First-principles data

## SnAs$_2$Se$_4$ [#166]
r2SCAN+rVV10 results
electron mass (in the ab plane): 0.13 m_e
electron mass (along c): 0.90 m_e

## Y$_2$CdF$_8$ [#12]
r²SCAN results
electron mass (along b): 0.65 m_e
electron mass (at 7° from c): 0.84 m_e
electron mass (at 7° from the normal to the bc plane): 1.1 m_e

## AuCl2 [P-1]
r2SCAN+rVV10 results
electron mass (at 19° from the normal to the bc plane): 0.68 m_e
electron mass (at 18° from c): 1.2 m_e
electron mass (normal to the ac plane): 8.6 m_e

## C7H8Br2Pd [Pnma]
r2SCAN+rVV10 results
electron mass (along a): 0.97 m_e
electron mass (along c): 2.2 m_e
electron mass (along b): 18 m_e

## Tm(NO$_3$)$_3$ [#14]
r2SCAN+rVV10 results
electron mass (along b): 2.6 m_e
electron mass (along c): 3.2 m_e
electron mass (normal to the bc plane): 35 m_e

## Li$_2$Ca$_2$Si$_5$O$_{13}$ [#2]
r²SCAN results
electron mass (at 12° from a): 0.51 m_e
electron mass (at 14° from the normal to the ac plane): 0.54 m_e
electron mass (at 7° from the normal to the ab plane): 0.57 m_e

## SnNb(PO4)2 [C2/m]
r²SCAN results
electron mass (along b): 4.6 m_e
electron mass (normal to the bc plane): 4.8 m_e
electron mass (along c): 12 m_e

## Rb$_4$HCl$_2$F [#10]
r2SCAN+rVV10 results
electron mass (along b): 0.67 m_e
electron mass (at 9° from [101]): 1.1 m_e
electron mass (at 9° from [10−1]): 2.6 m_e

## RbHfSe₃ [C2/m, no. 12]
r2SCAN+rVV10 results
electron mass (along b): 1.0 m_e
electron mass (at 20° from the normal to the ab plane): 1.6 m_e
electron mass (along [10−1]): 23 m_e

## C22H12N6NiS4 [P-1]
r2SCAN+rVV10 results
electron mass (along [10−1]): 1.3 m_e
electron mass (at 25° from [1−11]): 16 m_e
electron mass (at 16° from [110]): 19 m_e

## Li2Ni3F8 [C2/m]
r2SCAN+U results
electron mass (along b): 4.5 m_e
electron mass (at 6° from c): 15 m_e
electron mass (at 6° from the normal to the bc plane): 38 m_e

## CsCaTmBr$_6$ [#149]
r2SCAN+rVV10 results
electron mass (in the ab plane): 3.1 m_e
electron mass (along c): 5.1 m_e

## C$_{28}$H$_{22}$N$_2$O$_{18}$Sm$_2$ [#2]
r2SCAN+rVV10 results
electron mass (at 28° from [1−11]): 9.9 m_e
electron mass (at 17° from [10−1]): 16 m_e
electron mass (at 23° from [111]): 39 m_e

## CrNbO$_4$ [#12]
r2SCAN+U results
electron mass (at 3° from c): 0.89 m_e
electron mass (at 3° from the normal to the bc plane): 21 m_e
electron mass (along b): 25 m_e

## Na$_2$TlPuBr$_8$ [#10]
r2SCAN+rVV10 results
electron mass (along [101]): 0.49 m_e
electron mass (along b): 0.53 m_e
electron mass (along [10−1]): 1.9 m_e

## Pb$_3$Po$_2$Br$_2$ [#12]
r2SCAN+rVV10 results
electron mass (along b): 0.12 m_e
electron mass (at 4° from a): 0.25 m_e
electron mass (at 4° from the normal to the ab plane): 0.74 m_e

## C$_{12}$H$_{10}$N$_4$O$_2$ [#14]
r2SCAN+rVV10 results
electron mass (at 13° from a): 2.0 m_e
electron mass (along b): 2.3 m_e
electron mass (at 13° from the normal to the ab plane): 5.1 m_e

## Ba$_2$NdMoO$_6$ [#12]
r2SCAN+U results
electron mass (at 2° from the normal to the bc plane): 0.62 m_e
electron mass (at 2° from c): 1.3 m_e
electron mass (along b): 1.3 m_e

## ZnCoAs2O7 [P21/c]
r2SCAN+U results
electron mass (at 4° from the normal to the ab plane): 0.35 m_e
electron mass (at 4° from a): 0.36 m_e
electron mass (along b): 0.40 m_e

## rhombohedral SmOF
r²SCAN results
electron mass (in the ab plane): 0.83 m_e

## RbNa$_2$ZrF$_8$ [#10]
r²SCAN results
electron mass (at 5° from the normal to the ab plane): 18 m_e
electron mass (at 5° from a): 48 m_e

## Rb$_3$MoO$_3$F$_3$ [#146]
r²SCAN results
electron mass (in the ab plane): 4.2 m_e
electron mass (along c): 6.4 m_e

## TlFeVS$_3$ [#11]
r²SCAN results
electron mass (along b): 2.5 m_e
electron mass (at 11° from [10−1]): 4.9 m_e
electron mass (along [101]): 11 m_e

## Mg$_2$CrTaN$_4$ [#10]
r²SCAN results
electron mass (along b): 0.26 m_e
electron mass (along [101]): 0.48 m_e
electron mass (at 2° from [10−1]): 9.6 m_e

## Ca$_{11}$Mn$_2$N$_{10}$ [#8]
r²SCAN results
electron mass (along b): 3.2 m_e
electron mass (along a): 3.3 m_e

## Mn$_2$ZrSe$_4$ [#91]
r²SCAN results
electron mass (in the ab plane): 0.42 m_e
electron mass (along c): 0.37 m_e

## Ba₂CeCu₂Se₅ [C2/m, no. 12]
r2SCAN+rVV10 results
electron mass (along b): 7.9 m_e

## C5H9N2O8Tb [C2221]
r2SCAN+rVV10 results
electron mass (along c): 3.1 m_e
electron mass (along a): 7.3 m_e

## C4H22Cl3O10Pr [P-1]
r2SCAN+rVV10 results
electron mass (at 22° from the normal to the bc plane): 0.58 m_e
electron mass (at 14° from [1−11]): 0.71 m_e
electron mass (at 9° from [111]): 0.77 m_e

## SrBiCuS$_3$ [#11]
r²SCAN results
electron mass (along b): 0.22 m_e
electron mass (along a): 0.79 m_e
electron mass (normal to the ab plane): 16 m_e

## Cu$_2$InGaO$_4$ [#164]
r²SCAN results
electron mass (in the ab plane): 0.49 m_e
electron mass (along c): 0.49 m_e

## C$_{15}$H$_{14}$N$_4$O [#4]
r2SCAN+rVV10 results
electron mass (along b): 3.0 m_e
electron mass (at 13° from [101]): 6.3 m_e
electron mass (at 15° from [10−1]): 33 m_e